DFT results

Compound	Symmetry	Theory	Computed min. direct gap [eV]
LiCuGa2Se4	Pc, no. 7	HSE06	2.23